We ran r²SCAN on HfNi<sub>2</sub>Zn (P6<sub>3</sub>/mmc) and found that its g(E<sub>F</sub>) is 0.56 per eV per atom.

We ran r²SCAN on BaRh(BO<sub>3</sub>)<sub>2</sub> (R-3) and found that its 1D u<sub>rms</sub>(Ba) at 298 K is 0.093 Å, its 1D u<sub>rms</sub>(Rh) at 298 K is 0.064 Å, its 1D u<sub>rms</sub>(B) at 298 K is 0.078 Å and its 1D u<sub>rms</sub>(O) at 298 K is 0.099 Å.

We ran HSE06+D3(BJ) on C12H8Br2AuN4 (P-1) (at 2.5 GPa) and found that its theoretical E<sub>gap</sub> is 0.00 eV.

We ran r²SCAN on K<sub>2</sub>LiTaO<sub>4</sub> (I-4) and found that its energy spacing of the two uppermost valence bands is 0.00 eV.

We ran PBEsol on Fe<sub>8</sub>Al (I4/mmm) and found that its EPC constant λ for minority-spin electrons is 0.21 and its spin-resolved λ<sub>tr</sub> for the minority channel is 0.20.

When RbCr<sub>3</sub>S<sub>5</sub> (C2/m) is calculated with r²SCAN, the second-order elastic constant C<sub>11</sub> is 75.5 GPa, the second-order elastic constant C<sub>12</sub> is 24.2 GPa, the second-order elastic constant C<sub>13</sub> is 42.6 GPa, the second-order elastic constant C<sub>22</sub> is 144 GPa, the second-order elastic constant C<sub>23</sub> is 40.3 GPa and the second-order elastic constant C<sub>33</sub> is 115 GPa.

We ran GAM on Ca<sub>2</sub>SiTe<sub>4</sub> (I-42m) and found that its lowest optical phonon frequency at Γ (imaginary shown as negative) is 22.37 cm-1, its relative permittivity ε<sub>r</sub> (electronic contribution, averaged over directions) is 4.815 and its static refractive index n(0) averaged over directions is 2.194.

We ran r2SCAN shifted to the HSE06 gap on RaAg2GeS4 (I-42m) and found that its theoretical offset of the absorption onset above the band gap is 1.12 eV, its direct absorption edge (α = 10 μm⁻¹) is 3.42 eV, its α<sub>dir</sub>(589 nm) is 0.00 per μm and its ideal solar cell efficiency η (thickness L = 0.5 μm, direct absorption) is 3.8 %.

We ran r2SCAN+rVV10 shifted to the HSE06 gap on K<sub>2</sub>PbPuSe<sub>4</sub> (P2/m) and found that its n(589 nm) nearly ⊥ bc is 2.48, its refractive index at 589 nm at 8° to the c axis is 2.51 and its refractive index n<sub>b</sub> at 589 nm is 2.62.

We ran r2SCAN+rVV10 on AlB<sub>2</sub>N<sub>3</sub> (Cm) (under biaxial strain of +1% in the (001) plane) and found that its unit-cell edge length a is 5.786 Å, its lattice parameter b is 2.655 Å, its lattice constant c is 6.988 Å, its calculated density is 2.872 g cm⁻³, its mean nearest-neighbour distance is 1.537 Å and its minimum first-shell distance around B is 1.474 Å.

We ran r2SCAN+rVV10 with dielectric-dependent hybrid r2SCAN band edges on the tetragonal MgSiAs<sub>2</sub>(101)/tetragonal AgGaSe<sub>2</sub>(101) interface, coincidence cell 3 (remark: this method missed its lab check) and found that its valence-band edge of MgSiAs<sub>2</sub> above that of AgGaSe<sub>2</sub> is -0.07 eV and its conduction-band edge of MgSiAs<sub>2</sub> above that of AgGaSe<sub>2</sub> is 0.30 eV.

We ran PBEsol on SrZn2Cl5F (Cm) and found that its formation enthalpy is -1.77 eV per atom.

We ran r2SCAN + spin-orbit coupling on Bi<sub>2</sub>OSe<sub>2</sub> (Cmc2<sub>1</sub>) (remark: The undoped crystal's own electrons and holes change the coefficient by 10 μV/K or more up to 10¹⁸ per cm³ at 600 K and up to 10¹⁹ at 900 K, and the second set's often at heavier doping and lower temperature too. Those values, of which some even have their sign reversed, hang on the gap, and on giving electrons and holes the same relaxation time. r2SCAN usually makes a gap too narrow. HSE06 gives these bands a gap of 0.79 eV) and found that its electrical conductivity per relaxation time σ/τ of the undoped material at room temperature is 1e-05 ×10¹⁸ per Ω m s, its electrical conductivity per relaxation time σ/τ of the undoped material at 600 K is 0.010 ×10¹⁸ per Ω m s and its electrical conductivity per relaxation time σ/τ of the undoped material at 900 K is 0.13 ×10¹⁸ per Ω m s.

When Ca<sub>4</sub>Mg<sub>3</sub>H<sub>14</sub> (P-62m) is calculated with DD-r2SCANH, the theoretical E<sub>gap</sub> is 5.27 eV.

We ran r2SCAN+rVV10 on YMg<sub>2</sub>Bi<sub>2</sub> (P-3m1) and found that its CIE L* is 69, its a* value is 1, its CIELAB b* (+ yellow, − blue) is 1 and its metric chroma C*<sub>ab</sub> is 1.

When Gd3AlO (Pm-3m) is calculated with r²SCAN, the g(E<sub>F</sub>) is 0.36 per eV per atom.

When RbUO<sub>3</sub>I (P2<sub>1</sub>/m) is calculated with r2SCAN+rVV10, the formation enthalpy is -2.75 eV per atom.

We ran r²SCAN on Ni3Pd2Ga8 (Cmmm) and found that its 3d-projected local density of states at the Fermi level per eV per nickel atom is 0.48, its 4d-projected local density of states at the Fermi level per eV per palladium atom is 0.17, its 4s-projected local density of states at the Fermi level per eV per gallium atom is 0.064 and its 4p-projected local density of states at the Fermi level per eV per gallium atom is 0.26.

We ran r²SCAN on MgZr<sub>3</sub> (I4/mmm) and found that its formation enthalpy is 0.04 eV per atom.

We ran r²SCAN on Fe2Co3Ni (Cmmm) and found that its compression modulus is 202 GPa.

We ran PBEsol on Hf<sub>2</sub>Nb<sub>5</sub> (R-3m) and found that its lowest optical phonon frequency at Γ (imaginary shown as negative) is 29.09 cm-1.

When a neutral As monovacancy (site 1 of 3) in In<sub>5</sub>AlAs<sub>3</sub>Sb<sub>3</sub> (Pm) (24-atom host supercell, chemical potentials taken from the elemental phases) is calculated with rMS-RPBEl (remark: doubtful: it includes the strain energy of another functional's geometry), the formation energy is 1.96 eV.

We ran r2SCAN+rVV10 on Rb<sub>2</sub>HgUCl<sub>6</sub> (P2<sub>1</sub>/m) and found that its mean Bader effective charge Q<sub>B</sub> of Rb is 0.88 e, its mean Bader effective charge Q<sub>B</sub> of Hg is 0.02 e, its mean Bader effective charge Q<sub>B</sub> of U is 2.37 e and its mean Bader effective charge Q<sub>B</sub> of Cl is -0.69 e.

When ScHfCu (I4mm) is calculated with BLYP (remark: doubtful: it includes the strain energy of another functional's geometry), the formation enthalpy is -0.14 eV per atom.

We ran r2SCAN with the coupling to phonons on HoRh<sub>4</sub>B<sub>4</sub> (P4<sub>2</sub>/nmc) and found that its electronic heat capacity coefficient γ<sub>el</sub> (r2SCAN functional) is 22.35 mJ/(mol K²).

When CoInCr<sub>4</sub>Se<sub>8</sub> (F-43m) (T = 300 K) is calculated with r²SCAN, the frequency at 50% cumulative lattice thermal conductivity for 100 nm grains is 49 cm-1 and the frequency at 90% cumulative lattice thermal conductivity for 100 nm grains is 141 cm-1.

We ran optB86b-vdW on Ge<sub>5</sub>S<sub>18</sub> (P2) and found that its magnetization M is 0.00 μB/atom.

We ran r²SCAN on RuSn<sub>2</sub> (I4/mcm) and found that its compression modulus is 133 GPa.

We ran r²SCAN on BaSnF6 (Fm-3m) (+0.8% biaxial strain in the (001) plane) and found that its lowest optical phonon frequency at Γ (imaginary shown as negative) is 24.64 cm-1, its relative permittivity ε<sub>r</sub> (electronic contribution, averaged over directions) is 1.782, its static refractive index n(0) averaged over directions is 1.335 and its n<sub>e</sub> − n<sub>o</sub> is 0.002.

When Na6BeS4 (P63mc) (at 300 K) is calculated with r²SCAN, the κ<sub>lat</sub> (a axis) is 2.0 W/m·K, the κ<sub>ph</sub> ∥ b is 2.0 W/m·K and the κ<sub>lat</sub> (c axis) is 2.1 W/m·K.

When KRe<sub>2</sub>O<sub>4</sub>F<sub>7</sub> (P2/c) is calculated with r2SCAN+rVV10, the electron affinity of an isolated layer is 5.51 eV, the layer thickness between outermost atomic planes is 7.13 Å, the bulk layer spacing d is 7.17 Å and the d<sub>min</sub> (interlayer, atom to atom) is 2.88 Å.

We ran r2SCAN+D3(BJ) on Tl<sub>2</sub>O<sub>2</sub>ClI (Pmm2) (under biaxial strain of +1.2% in the (001) plane) and found that its mean atomic volume is 23.9 Å^3/atom.